DFT results

## rhombohedral MnCu2TeO6 [R3, no. 146]
PBEsol results
total magnetic moment: 2.94 μB/formula unit

## orthorhombic InAsO3 [Pnma, no. 62]
r2SCAN+rVV10 results
total magnetic moment: 0.00 μB/formula unit

## rhombohedral Sr3SnSe4 [R-3m, no. 166]
r2SCAN+rVV10 results
total magnetic moment: 0.00 μB/formula unit

## Y5MgAl3 [P63/mcm]
r2SCAN results
total magnetic moment: 0.00 μB/formula unit

## orthorhombic Ca5Bi3O [Cmcm, no. 63]
HSE06 results
total magnetic moment: 0.00 μB/formula unit

## InOsO4 [P21212]
r2SCAN results
total magnetic moment: 0.00 μB/formula unit

## hexagonal Sn3Se5 [P-6m2, no. 187]
r2SCAN+rVV10 results
total magnetic moment: 0.00 μB/formula unit

## rhombohedral ZnSb6O13 [R3, no. 146]
r2SCAN results
total magnetic moment: 0.00 μB/formula unit